Calculated properties

Within DFT-r2SCAN, Tl2IrF6 [P-3m1] is found to have a magnetic transition temperature (MFA) of 6.9 K and a Weiss temperature of -6.1 K.
Within DFT-r2SCAN, Ba4ScRe2O12 [R-3m] is found to have a magnetic transition temperature (MFA) of 185 K, a Weiss temperature of 185 K and a magnon bandwidth W of 311 meV.